Computed values

Crystal, Symmetry, Method, Remark, Result
NiPd3Si4, P21/m, r2SCAN meta-GGA, -, heat capacity at constant volume (50 K) 37.6 J/(mol K); heat capacity at constant volume (100 K) 99.2 J/(mol K); heat capacity at constant volume (200 K) 160.0 J/(mol K); heat capacity at constant volume (298 K) 180.0 J/(mol K); heat capacity at constant volume (600 K) 194.4 J/(mol K); heat capacity at constant volume (1000 K) 197.6 J/(mol K)
a-TaGeTiOx (Ta:Ge:Ti = 52:26:22), -, r2SCAN+rVV10, a learned potential made the glass, vibrational entropy at 300 K 2.33 k_B per atom; ZPVE 74.5 meV per atom